Computed values

1. cubic perovskite BaNpO3: r2SCAN Np–O nearest-neighbor distance 2.22 Å, Ba–O nearest-neighbor distance 3.14 Å
2. Y6AuC3 (space group P2_1/m, no. 11): r2SCAN Y–C nearest-neighbor distance 2.42 Å, Y–Au nearest-neighbor distance 2.88 Å
3. CaY3Pd4 (space group P4/mmm, no. 123): r2SCAN Y–Pd nearest-neighbor distance 2.99 Å, Ca–Pd nearest-neighbor distance 3.07 Å
4. NiAsTe (space group Pmn2_1, no. 31): r2SCAN Ni–As nearest-neighbor distance 2.41 Å, Ni–Te nearest-neighbor distance 2.56 Å
5. AmVSi2O7 (space group C2, no. 5): r²SCAN+U Si–O nearest-neighbor distance 1.61 Å, V–O nearest-neighbor distance 1.96 Å, Am–O nearest-neighbor distance 2.29 Å
6. VCr3 (space group Fm-3m): r2SCAN shortest Cr–Cr distance 2.55 Å, V–Cr nearest-neighbor distance 2.55 Å
7. CuNi2Ge4O12 (space group P-1): r²SCAN+U Ge–O nearest-neighbor distance 1.73 Å, Cu–O nearest-neighbor distance 1.84 Å, Ni–O nearest-neighbor distance 1.99 Å
8. gallium antimonide: r²SCAN+rVV10 Ga–Sb nearest-neighbor distance 2.64 Å